DFT results

Q: What does r2SCAN give for cubic niobium rhodium antimonide (NbRhSb) (space group F-43m)?
A: The DOS at E_F is 0.63 per eV per atom.

Task: estimate the r2SCAN result for tetragonal La-Mg-Ag-Al compound La2MgAg3Al4 (space group P-4m2).
Answer: DOS at E_F 0.51 per eV per atom

Task: estimate the r2SCAN result for Ni2Rh (space group P21/m).
Answer: DOS at E_F 0.96 per eV per atom

Task: estimate the r²SCAN+rVV10 result for Pu3BrCl7 (space group P3m1).
Answer: DOS at E_F 0.92 per eV per atom

Task: estimate the r2SCAN result for cubic platinum indium boride (Pt6In2B) (space group Fm-3m).
Answer: DOS at E_F 0.50 per eV per atom

Q: What does r2SCAN give for hexagonal titanium cobalt germanide (Ti6CoGe2) (space group P-62m)?
A: The DOS at E_F is 0.71 per eV per atom.

Q: What does r2SCAN give for tetragonal scandium palladium arsenide (ScPd6As) (space group P4/mmm)?
A: The DOS at E_F is 0.30 per eV per atom.

Task: estimate the r2SCAN result for orthorhombic Ca-Tl-Pb compound Ca3Tl2Pb (space group Cmmm).
Answer: DOS at E_F 0.43 per eV per atom

Task: estimate the r2SCAN result for rhombohedral Ca-La-Pt compound CaLa2Pt (space group R3m).
Answer: DOS at E_F 0.69 per eV per atom

Q: What does r2SCAN give for monoclinic nickel gallium germanide (Ni8GaGe2) (space group C2/m)?
A: The DOS at E_F is 0.72 per eV per atom.

Q: What does r2SCAN give for MgZr2 (space group Cmcm)?
A: The DOS at E_F is 0.69 per eV per atom.

Q: What does r²SCAN+rVV10 give for trigonal bismuth nickel selenide (BiNiSe) (space group P3m1)?
A: The DOS at E_F is 0.42 per eV per atom.